| crystal | symmetry | functional | permittivity at 633 nm (ε1) | permittivity at 633 nm (ε2) |
|---|---|---|---|---|
| Ca2Pt4InSb3 | P-4m2 | r2SCAN meta-GGA | -4.0 | 12 |
| Sr6PtAu5 | Cmmm | r2SCAN meta-GGA | 0.25 | 5.1 |
| Y2ScRhGa3Si2 | Amm2 | r2SCAN meta-GGA | 8.8 | 22 |
| Mg2NiRhSb2 | Ibam | r2SCAN meta-GGA | 3.4 | 8.4 |